| crystal | space group | functional | result |
|---|---|---|---|
| TbTa4C5 | R-3m | PBEsol, Reuss's bound at 300 K | Reuss lower bound on the bulk modulus at T = 300 K from GGA-PBEsol 281 GPa |
| AlGe3Si6 | No. 119 | PBEsol, quasi-harmonic to first order | mean linear thermal expansivity at 300 K calculated with the PBEsol functional 2.7 10⁻⁶/K; mean linear CTE (300–1000 K, PBEsol) 3.6 10⁻⁶/K; GGA-PBEsol mean Grüneisen coefficient at 300 K 0.38; PBEsol linear CTE along a at 300 K 2.6 10⁻⁶/K; b-axis coefficient of thermal expansion α_b at 300 K calculated with PBEsol 2.6 10⁻⁶/K; c-axis coefficient of thermal expansion α_c at 300 K calculated with PBEsol 2.8 10⁻⁶/K |
| Ga2NiSm | No. 65 | r2SCAN | heat of formation -0.70 eV/atom |
| RuSiV | No. 216 | r2SCAN | minimum optical phonon frequency ω_min at the Γ point (imaginary modes negative) 192.5 cm-1 |